Computed values

| Formula | Space group | Functional | Result |
|---|---|---|---|
| La2IrPdSi4 | Amm2 | r2SCAN | D(E$_{F}$) with spin-orbit interaction 0.43 per eV per atom |
| Er5Bi3 | Pnma | r2SCAN+rVV10 | average Bader volume per Er atom 20.6 Å³; average Bader volume per Bi atom 40.1 Å³ |
| hexagonal P1 Pt1 Rb1 | #187 | r2SCAN+rVV10 | average Bader volume per Rb atom 26.4 Å³; average Bader volume per Pt atom 27.3 Å³; average Bader volume per P atom 21.6 Å³ |
| monoclinic C$_{10}$H$_{14}$FN$_{5}$O$_{5}$ | #4 | r2SCAN+rVV10 | effective hole mass parallel to b 3.9 m0; m*$_{h}$,a 12 m0 |